| Crystal | Space group | System | Theory | Remark | Result |
|---|---|---|---|---|---|
| TcRb2Br5F | I4mm | - | r²SCAN+rVV10 shifted to the HSE06 gap | - | refractive index at long wavelengths 1.93; electronic permittivity 3.74; refractive index at 589 nm 2.03; birefringence at long wavelengths 0.126; birefringence at 589 nm 0.166; Abbe number 11 |
| PtBaH6 | R-3m | - | DFT-r2SCAN | - | volume 11.9 Å³/atom |
| ZrTh2Ca3P6 | C2/m | - | DFT-r2SCAN | - | electron mass (along b) 0.23 m_e; electron mass (at 9° from [101]) 0.24 m_e; electron mass (at 9° from [10−1]) 0.34 m_e |
| Na2AuSb | Cmcm | - | r²SCAN+rVV10 | - | mean phonon frequency (Na) 134 cm-1; mean phonon frequency (Au) 68 cm-1; mean phonon frequency (Sb) 110 cm-1 |
| ThInCsCl6 | P-31c | - | r²SCAN+rVV10 | - | hole mass (in the ab plane) 12 m_e |
| In2Pd9La | P4/mmm | - | DFT-r2SCAN | - | field gradient Vzz (La) -2.76 ×10²¹ V/m²; field gradient's asymmetry (La) 0.00; quadrupole coupling size (La) 13.7 MHz; highest NQR line (La) 2.94 MHz; field gradient Vzz (In) -1.10 ×10²¹ V/m²; field gradient's asymmetry (In) 0.00 |
| Zn4PdLa | Pmma | - | DFT-r2SCAN | - | bulk modulus 77 GPa |
| melt-quenched amorphous SiCNH (atomic ratio Si:C:N:H = 53:30:7:10, ρ = 2.502 g/cm³) | - | - | r²SCAN+rVV10 | a learned potential made the glass; this method failed its lab check; its conductivities tend to be low | Allen-Feldman thermal conductivity (100 K) 0.426 W/(m K); Allen-Feldman thermal conductivity (150 K) 0.638 W/(m K); Allen-Feldman thermal conductivity (200 K) 0.783 W/(m K); Allen-Feldman thermal conductivity (250 K) 0.881 W/(m K); Allen-Feldman thermal conductivity (400 K) 1.03 W/(m K); Allen-Feldman thermal conductivity (500 K) 1.08 W/(m K) |
| C24H22Br6N4O2Pt | P-1 | - | r²SCAN+rVV10 | - | bulk modulus 16 GPa |
| C13H14BClN4O4 | P-1 | - | r²SCAN+rVV10 | - | hole mass (at 13° from a) 9.0 m_e; hole mass (at 13° from the normal to the ab plane) 23 m_e |
| LaLuO3 (lanthanum lutetium oxide) | R-3c | - | DFT-r2SCAN | - | mean Bader basin volume (La) 19.4 Å³; mean Bader basin volume (Lu) 11.4 Å³; mean Bader basin volume (O) 14.3 Å³ |
| WMgSiO6 | P312 | temperature: 300, grain: 20 | DFT-r2SCAN | - | lattice thermal conductivity in its best direction at 300 K by the Boltzmann equation in r2SCAN 22.09 W/(m K); mean lattice thermal conductivity with one isotope of each element at 300 K by the Boltzmann equation in r2SCAN 18.43 W/(m K); share of the heat-carrying phonons' scattering that is by four-phonon collisions at 300 K by the Boltzmann equation in r2SCAN 1.9 %; free path beyond which half of the heat is carried at 300 K by the Boltzmann equation in r2SCAN 68.8 nm; lattice thermal conductivity along a at 300 K by the Boltzmann equation in r2SCAN 16.27 W/(m K); lattice thermal conductivity along b at 300 K by the Boltzmann equation in r2SCAN 16.27 W/(m K) |